With HSE06, we obtain for a hafnium–vacancy defect pair (Hf(Ge)–Va(Ge)) in hexagonal germanium dioxide (remark: the host may rearrange around Hf_Ge–v_Ge(+1)) a transition level above valence band (+1/0) of 0.38 eV and a transition level below conduction band (+1/0) of 5.09 eV.
Calculations on aluminum-site beryllium in kappa-alumina (Wyckoff position 4a (0.18, 0.35, 0.2)) with HSE06 (remark: further charges may be stable) yield a transition level above valence band (0/-1) of 0.78 eV and a transition level below conduction band (0/-1) of 6.21 eV.
With HSE06, we obtain for oxygen-site fluorine in trigonal hafnium molybdate (space group P-31c) (on the 12i (0.05, 0.36, 0.8) site) a transition level above valence band (+1/0) of 3.71 eV and a transition level below conduction band (+1/0) of 0.95 eV.
Calculations on a germanium–hydrogen defect pair (Ge(Al)–H(i)) in w-aluminum nitride with PBE0 yield a transition level above valence band (+2/0) of 3.08 eV and a transition level above valence band (0/-2) of 5.49 eV.
Calculations on a vacant oxygen site in tin(IV) sulfite (space group P2_1/c) (on the 4e position, fractional coordinates 0.27, 0.16, 0.21) with HSE06 yield a transition level above valence band (-1/-2) of 3.56 eV and a transition level below conduction band (-1/-2) of 0.82 eV.
With HSE06, we obtain for a nitrogen interstitial in rock-salt yttrium nitride (space group Fm-3m) a transition level above valence band (0/-1) of 0.77 eV and a transition level below conduction band (0/-1) of 0.32 eV.
Calculations on silicon-site aluminum in Ag2MgSiTe4 (space group I-42m) with r2SCAN+rVV10 with HSE06 band edges yield a transition level above valence band (0/-1) of 0.13 eV and a transition level below conduction band (0/-1) of 1.29 eV.
With HSE06, we obtain for zirconium-site gold in O66.67Zr33.33 glass (averaged over sites) (remark: this method failed its lab check; a learned potential made the glass) a transition level above valence band (-1/-3) of 2.76 eV and a transition level below conduction band (-1/-3) of 2.45 eV.
With PBE0, we obtain for a nitrogen–antimony defect pair (N(O)–Sb(Sn)) in tetragonal rutile tin dioxide (remark: N_O–Sb_Sn(+6) may not be converged; the host may rearrange around N_O–Sb_Sn(+6)) a transition level above valence band (+6/+1) of 0.91 eV.
Calculations on a vacant phosphorus site in zinc-blende gallium phosphide with HSE06 (remark: v_P can rearrange into a lower defect) yield a transition level above valence band (+3/+1) of 0.17 eV, a transition level below conduction band (+3/+1) of 2.07 eV, a transition level above valence band (+1/-1) of 1.15 eV and a transition level below conduction band (+1/-1) of 1.09 eV.
Calculations on oxygen-site chlorine in NASICON-type RbSn2(PO4)3 (18f site at (0.09, 0.86, 0.7)) with r2SCAN with HSE06 band edges yield a transition level above valence band (+1/-1) of 4.56 eV and a transition level below conduction band (+1/-1) of 1.14 eV.
With r2SCAN+rVV10 with HSE06 band edges, we obtain for an aluminum interstitial in Sr3AlSb3 (space group Cmce) a transition level above valence band (+3/+2) of 0.33 eV, a transition level below conduction band (+3/+2) of 0.70 eV, a transition level above valence band (+2/+1) of 0.45 eV, a transition level below conduction band (+2/+1) of 0.58 eV, a transition level above valence band (+1/0) of 1.00 eV and a transition level below conduction band (+1/0) of 0.02 eV.
Calculations on Si on S's site in La3AgSiS7 (space group P63) (site 6c at 0.09 0.26 0.52) with r2SCAN with HSE06 band edges (remark: further charges may be stable) yield a transition level above valence band (+3/+2) of 0.60 eV, a transition level below conduction band (+3/+2) of 2.20 eV, a transition level above valence band (+2/0) of 1.54 eV, a transition level below conduction band (+2/0) of 1.26 eV, a transition level above valence band (0/-1) of 2.01 eV and a transition level below conduction band (0/-1) of 0.79 eV.
With r2SCAN, we obtain for a carbon–strontium defect pair (C(O)–Sr(Hf)) in monoclinic hafnium oxide (remark: the host may rearrange around C_O–Sr_Hf(+1)) a transition level above valence band (+2/+1) of 2.46 eV and a transition level above valence band (+1/-1) of 2.47 eV.
Calculations on antimony-site oxygen in TaRuSb (space group F-43m) with r2SCAN with HSE06 band edges (remark: further charges may be stable) yield a transition level above valence band (0/-1) of 0.58 eV, a transition level below conduction band (0/-1) of 0.72 eV, a transition level above valence band (-1/-3) of 1.09 eV and a transition level below conduction band (-1/-3) of 0.20 eV.
With HSE06, we obtain for a vacant fluorine site in Ba2Ti4O9F2 (space group C2/m) (remark: further charges may be stable) a transition level above valence band (+1/0) of 4.08 eV and a transition level below conduction band (+1/0) of 0.03 eV.